| Crystal | Space group | Case | Method | Lowest q = 0 optical phonon frequency ν_opt (minus sign if imaginary) [1/cm] |
|---|---|---|---|---|
| NiCuAg₃ | Cm | at 8 GPa | MACE-MPA-0 (machine-learned potential) | 107.5 |